First-principles data

Calculations on cubic AgK3 (Fm-3m) with r2SCAN yield a total magnetic moment per formula unit of 0.00 μB. With LDA, we obtain for rhombohedral PdMn (R-3m) (remark: not the ground state) a total magnetic moment of 4.14 μB per formula unit. Calculations on trigonal TcMo2 (P-3m1) with r²SCAN+rVV10 yield a magnetic moment per formula unit of 0.00 μB. Calculations on RhSn4 (I41/acd) with r2SCAN yield a net magnetic moment of 0.00 μB/formula unit. With r2SCAN, we obtain for trigonal Th2NaO3F3 (P3) a magnetic moment of 0.00 μB per formula unit. Calculations on ReW3S7Te (P3m1) with vdW-DF2 yield a total spin moment of 0.00 μB per formula unit. With vdW-DF-cx, we obtain for hexagonal Sb2Te a net moment of 0.00 μB/formula unit. With r2SCAN, we obtain for Na2MoO4 (Fd-3m) a net magnetic moment of 0.00 μB per formula unit.